Computed values

Q: What does r2SCAN meta-GGA give for Ca3Ni2Sn3 [C2/m]?
A: The permittivity at 633 nm (ε1) is -3.5 and the permittivity at 633 nm (ε2) is 12.

Task: estimate the r2SCAN meta-GGA result for Ba2ZnTaO6 [Fm-3m].
Answer: permittivity at 633 nm (ε1) 0.97 and permittivity at 633 nm (ε2) 0.29

Task: estimate the r2SCAN meta-GGA result for ordered Ba0.5Ca0.5Pd [R-3m].
Answer: permittivity at 633 nm (ε1) -2.1 and permittivity at 633 nm (ε2) 10

Q: What does r2SCAN meta-GGA give for Y2Pd2Al [C2/c]?
A: The permittivity at 633 nm (ε1) is -9.0 and the permittivity at 633 nm (ε2) is 14.

Task: estimate the r2SCAN meta-GGA result for Ti4MnAl3 [P4/mmm].
Answer: permittivity at 633 nm (ε1) 4.8 and permittivity at 633 nm (ε2) 22

Q: What does r2SCAN meta-GGA give for Mg5In6 [P-1]?
A: The permittivity at 633 nm (ε1) is -18 and the permittivity at 633 nm (ε2) is 19.

Task: estimate the r2SCAN meta-GGA result for Ca2PtAu3Sn4 [P-4m2].
Answer: permittivity at 633 nm (ε1) -4.5 and permittivity at 633 nm (ε2) 12

Q: What does r2SCAN meta-GGA give for Hf3Zr3GeSb2 [P-62m]?
A: The permittivity at 633 nm (ε1) is -1.5 and the permittivity at 633 nm (ε2) is 29.

Q: What does r2SCAN meta-GGA give for Y5Rh4Sn [P4/mmm]?
A: The permittivity at 633 nm (ε1) is -3.4 and the permittivity at 633 nm (ε2) is 12.

Task: estimate the r2SCAN meta-GGA result for W2Co21B6 [Fm-3m].
Answer: permittivity at 633 nm (ε2) 28

Q: What does r2SCAN meta-GGA give for Ca4Al3Si [Pmm2]?
A: The permittivity at 633 nm (ε1) is -4.2 and the permittivity at 633 nm (ε2) is 18.

Task: estimate the r2SCAN meta-GGA result for La3Pt4Ga2 [C2/m].
Answer: permittivity at 633 nm (ε1) -3.6 and permittivity at 633 nm (ε2) 14

Q: What does r2SCAN meta-GGA give for LiIrGa2 [Fm-3m]?
A: The permittivity at 633 nm (ε1) is -5.0 and the permittivity at 633 nm (ε2) is 5.0.

Q: What does r2SCAN meta-GGA give for TaGeSi [P4/nmm]?
A: The permittivity at 633 nm (ε1) is 14 and the permittivity at 633 nm (ε2) is 11.

Task: estimate the r2SCAN meta-GGA result for Pd4AuSb [C2/m].
Answer: permittivity at 633 nm (ε1) -9.2 and permittivity at 633 nm (ε2) 19

Q: What does r2SCAN meta-GGA give for Sr3Zn4Ga2 [C2/m]?
A: The permittivity at 633 nm (ε1) is -10 and the permittivity at 633 nm (ε2) is 8.2.